Simulation summary

r2SCAN+SOC predicts that cubic V₂MoRh intermetallic [#225] (remark: doubtful) has a mean Fermi velocity of 2.594 10⁵ m/s.